| crystal | symmetry | method | remark | result |
|---|---|---|---|---|
| BiNbS2 | P63/mmc | r2SCAN meta-GGA | - | volume of the conventional unit cell 175.1 Å³; number of atoms in the cell 8; volume per atom 21.89 Å³ |
| La6InBi2Te3 | C2/m | r2SCAN+rVV10 | - | volume of the conventional unit cell 841.4 Å³; number of atoms in the cell 24 |
| SnMoTe4 | P-6m2 | DFT-LDA | - | volume of the conventional unit cell (Z = 1) 163.4 Å³ |
| PdTe2 | Pa-3 | DFT-LDA | - | volume of the conventional unit cell 281.8 Å³; number of formula units Z 4; volume per atom 23.48 Å³ |
| CaYHf8C3N7 | R3m | r2SCAN meta-GGA | - | volume of the conventional unit cell (hexagonal axes, Z = 3) 742.8 Å³; volume per atom 12.38 Å³ |
| TiZrSnS6 | Cm | rVV10 | - | volume of the conventional unit cell 404.4 Å³; number of atoms in the cell 18 |
| Ag4SF2 | P2/m | r2SCAN meta-GGA | - | volume of the conventional unit cell (Z = 1) 123.6 Å³ |
| Sc4PtNi2Al | R-3m | MACE-MPA-0 (machine-learned potential) | - | volume of the conventional unit cell (hexagonal axes, 24 atoms) 418.1 Å³; volume per atom 17.42 Å³ |
| TaMoRuCoRh4 | Amm2 | MACE-MPA-0 (machine-learned potential) | - | volume of the conventional unit cell 226.9 Å³; number of atoms in the cell 16; volume per atom 14.18 Å³ |
| Fr2Li2ZnCuPo4 | C222 | DFT (PBEsol) | - | volume of the conventional unit cell (Z = 2) 642.1 Å³; volume per atom 32.10 Å³ |
| RbHgNO3Cl2 | P63/mmc | SG4 | doubtful: it relaxed to a cell whose proportions differ from the given one's by over 8% | volume of the conventional unit cell 352.2 Å³; number of atoms in the cell 16; volume per atom 22.01 Å³ |
| Tc2Al3 | P-3m1 | r2SCAN+rVV10 | - | volume of the conventional unit cell 81.80 Å³; number of formula units Z 1; volume per atom 16.36 Å³ |
| Cr2Ru | I4/mmm | DFT (PBEsol) | - | volume of the conventional unit cell 72.00 Å³; number of formula units Z 2 |
| HoAu2 | I4/mmm | r2SCAN meta-GGA | - | volume of the conventional unit cell (6 atoms) 122.6 Å³ |
| Sr2Cu2MgO2S2 | I4/mmm | OFR2 | - | volume of the conventional unit cell 275.8 Å³; number of formula units Z 2 |
| Mn6OsPtN2 | P4/mmm | PET-OMat-S (machine-learned potential) | - | volume of the conventional unit cell (10 atoms) 115.3 Å³; volume per atom 11.53 Å³ |